DFT results

According to HSE06, BeAl₂O₄ in No. 62 has a formation energy per atom of -3.09 eV atom⁻¹. In the lab, it shows a formation enthalpy of -2301.2 kJ/mol (orthorhombic, 298 K).
According to r2SCAN+rVV10, AcOAt in No. 129 has an average volume of actinium atoms by Bader partitioning of 23.8 Å³, an average volume of oxygen atoms by Bader partitioning of 14.6 Å³ and an average volume of astatine atoms by Bader partitioning of 50.4 Å³.
At the PBE0 level, hydrogen in an interstitial position neighboring a nitrogen atom occupying an oxygen lattice site in tetragonal GeO₂ (remark: N_O–H_i(+4) may not be converged) shows a metastable transition level ε(5+/4+) measured from the VBM of 0.46 eV.
At the r2SCAN level, PtGaTaO₆ (100) in No. 102 (terminated by 3 O, with PtGaTa beneath) shows a surface energy of 1.59 J m⁻².
According to r2SCAN, ZrTiCo₂Ir₂Zn₂ in No. 115 has a magnetization M of 0.00 μB/atom.
At the r2SCAN level, Sc₂P in No. 62 shows a formation energy per atom of -1.13 eV atom⁻¹.
According to r2SCAN, amorphous Co-Fe-B (29 at.% Fe and 26 at.% B, balance Co) (remark: a learned potential made the glass) has a harmonic lattice specific heat CV at 500 K of 0.513 kJ/(kg K) and a harmonic lattice specific heat CV at 600 K of 0.524 kJ/(kg K).
At the r2SCAN with spin–orbit coupling level, CrRe₂O₈ in No. 12 shows a magnetocrystalline anisotropy constant of 2.27 MJ/m³ and a magnetocrystalline energy of 2.1 meV per magnetic atom.
According to r2SCAN, the (20-3) surface of BaLaN4 in C2 has a surface energy of 0.75 J m⁻².
At the r2SCAN level, marcasite-type RuAs₂ shows a formation energy per atom of -0.46 eV atom⁻¹.
At the r2SCAN+rVV10 with HSE06 band edges level, a tetragonal Si₃Ge(112) [diamond structure (110)]/cubic La₂O₃(110) stack shows a barrier height for holes going from the film to the substrate of 3.14 eV and a barrier height for electrons going from the substrate to the film of -0.94 eV.
At the HLE16 level, MgSiF₆ in No. 148 shows an orientationally averaged electronic relative permittivity εr,∞ of 1.724, a zero-frequency electronic refractive index (directional average) of 1.313 and an optical birefringence (extraordinary minus ordinary) of 0.002.
According to r2SCAN with spin–orbit coupling, electron transport in Mg(NO₃)₂·2H₂O in No. 14 has a Seebeck coefficient (1e+18 cm⁻³ doping, 300 K) of -692 μV K⁻¹, a Seebeck coefficient (1e+19 cm⁻³ doping, 300 K) of -494 μV K⁻¹, a Seebeck coefficient (1e+20 cm⁻³ doping, 300 K) of -298 μV K⁻¹ and a Seebeck coefficient (1e+21 cm⁻³ doping, 300 K) of -121 μV K⁻¹.
According to r2SCAN, Zr₂CuAu₃Al₂ in No. 156 has a computed Eg^SOC of 0.00 eV.
According to r2SCAN+rVV10, La₄As₂SeS in No. 74 has a La 5d PDOS at EF (states/eV/La atom) of 0.58, a La 4f PDOS at EF (states/eV/La atom) of 0.11, an As 4s PDOS at EF (states/eV/As atom) of 0.001, an As 4p PDOS at EF (states/eV/As atom) of 0.076, a Se 4p PDOS at EF (states/eV/Se atom) of 0.060 and a S 3p PDOS at EF (states/eV/S atom) of 0.053.
At the r2SCAN level, the Mo₂C/AlGaAs₂(110) interface shows an interface energy per unit area of 1.76 J m⁻².
According to r2SCAN+rVV10, Sc₂TeSe₂ in No. 70 (elements: metals) (remark: another defect is cheaper) has a lowest E_f (antisite pair) of 6.40 eV.
At the r2SCAN level, NiInTiSe₃ in No. 11 shows a magnetization M of 0.00 μB/atom.
At the HSE12 level, ZrTiMo₂Mg₂C₂ in No. 156 (2/2 SL) shows a computed electronic band gap of 0.00 eV.
According to r2SCAN+U, ZnIn₂CrO₆ in No. 1 (remark: without LO-TO splitting) has a highest-frequency Γ mode without LO–TO splitting of 663 1/cm.
At the r2SCAN and r2SCAN+rVV10 level, Sr₄P₂Te in No. 227 shows a highest LO frequency of the IR-active modes of 274 1/cm.
At the r2SCAN level, SrNbIr2Al in I-4m2 shows a real dielectric function ε1(633 nm) of 9.2 and an optical dielectric constant (imaginary part, 633 nm) of 19.
At the MACE-MPA-0 (machine-learned potential) level, Ta₃Co₅ in No. 65 shows a volume per atom of 13.2 A^3/atom.
At the r2SCAN level, BaCa₅Au₆ in No. 10 shows an electronic density of states at the Fermi level N(EF) of 0.62 per eV per atom.